Within DFT (PBEsol), CsRb3TeHI [Imm2] is found to have a conventional cell volume of 576.2 Å³, a number of formula units Z of 2 and a volume per atom of 41.16 Å³.